Q: What does r²SCAN+rVV10 give for Sr2Pd4AuBi3 in P-4m2?
A: The λ at the reflectance dip is 720 nm and the reflectivity at the dip is 50 %.